compound & space group & system & theory & remark & result & measured \\
\hline
cementite-type Cr$_3$C(010)/monoclinic La$_2$Si$_2$O$_7$(001) & - & - & r²SCAN+rVV10 & - & shortest distance across 1.90 Å; interface dipole 1.54 eV & - \\
Cs$_2$TlV$_3$F$_{12}$ & P$\bar{1}$, triclinic & - & HSE06 & - & calculated band gap 3.24 eV & - \\
BaMgSiSn2 & I-4m2 & - & HSE06 & - & elastic constant C33 57.06 GPa; elastic constant C44 9.80 GPa; Poisson's ratio (Hill average) 0.369; longitudinal speed of sound in a polycrystal 3.418 km/s; transverse speed of sound in a polycrystal 1.558 km/s; elastic Debye temperature 170.9 K & - \\
hexagonal-diamond germanium & - & - & r²SCAN with spin–orbit coupling & The undoped crystal's own electrons and holes change the coefficient by 10 μV/K or more up to 10¹⁹ per cm³ at 300 K, up to 10¹⁹ at 600 K and up to 10²⁰ at 900 K, and the second set's often at heavier doping and lower temperature too. Those values, of which some even have their sign reversed, hang on the gap, and on giving electrons and holes the same relaxation time. r2SCAN can close a real gap. HSE06 gives these bands a gap of 0.29 eV & undoped conductivity over relaxation time (a, 300 K) 0.78 ×10¹⁸ per Ω m s; undoped conductivity over relaxation time (a, 600 K) 2.4 ×10¹⁸ per Ω m s; undoped conductivity over relaxation time (a, 900 K) 5.0 ×10¹⁸ per Ω m s; undoped conductivity over relaxation time (c, 300 K) 0.12 ×10¹⁸ per Ω m s; undoped conductivity over relaxation time (c, 600 K) 0.65 ×10¹⁸ per Ω m s; undoped conductivity over relaxation time (c, 900 K) 2.6 ×10¹⁸ per Ω m s & - \\
Ba$_2$Pt$_4$SnAs$_3$ & P$\bar{4}$m2, tetragonal & - & r²SCAN & - & width of hyperbolic range 0.00 eV; mean interband ε2 from 800 to 2500 nm 28 & - \\
TiAl (titanium aluminide) & Pmma, orthorhombic & - & r²SCAN & - & bulk modulus 115 GPa & TiAl (γ, P4/mmm): bulk modulus = 110 GPa (298 K) \\
NaO$_2$Cl & C2/c, monoclinic & under uniaxial strain of -0.5% in the [001] direction & r²SCAN & - & energy relative to the unstrained cell 0.066 meV/atom; uniaxial stress, positive in tension -0.271 GPa & - \\
CuCd$_2$GaS$_4$ & Cm, monoclinic & for T = 300 K & r²SCAN & - & lattice thermal conductivity within one 100 nm grain (a) 1.3 W/(m K); lattice thermal conductivity within one 100 nm grain (b) 2.0 W/(m K); lattice thermal conductivity within one 100 nm grain (c) 1.3 W/(m K) & - \\
rocksalt yttrium arsenide & Fm$\bar{3}$m, cubic & dilute Pd solute & r²SCAN & it replaces As & heat of solution at saturation 0.67 eV; change of volume -1.0 Å³ per solute atom & - \\
Sr$_2$CrNbO$_6$ & C2/m, monoclinic & - & HSE06 & not the ground state & shortest distance from Sr to its first shell of neighbours 2.595 Å; longest distance from Sr to its first shell of neighbours 2.980 Å & - \\
hexagonal AlN(11$\bar{2}$0)/4H SiC(11$\bar{2}$0) interface & - & - & HSE06 & this method missed its lab check & valence offset (film less substrate) -1.93 eV; conduction offset (film less substrate) 0.57 eV & - \\
RbNa$_2$PO$_4$ & Pna2$_1$, orthorhombic & - & HSE06 & - & calculated band gap 6.16 eV & - \\
Cu2MnCr3S8 & Pmna & - & r²SCAN & - & quadrupole coupling size (Mn) 4.42 MHz; highest NQR line (Mn) 1.29 MHz & - \\
Ca$_3$La(CN$_2$)$_2$F$_5$ & Cm, monoclinic & - & a fit to the RPA's screening (on r²SCAN's bands) & - & inverse range of the screening 1.41 Å⁻¹ & - \\
BaLaAlO$_4$ & P2$_1$2$_1$2$_1$, orthorhombic & - & HSE06 & - & calculated least direct gap 6.07 eV; calculated band gap with spin-orbit coupling 6.06 eV & - \\
RbLiBr2 & Immm & - & r²SCAN & - & lowest optical phonon at the zone centre (negative if imaginary) 26.74 cm⁻¹; mean electronic relative permittivity 2.603; long-wavelength refractive index (mean over directions) 1.613 & - \\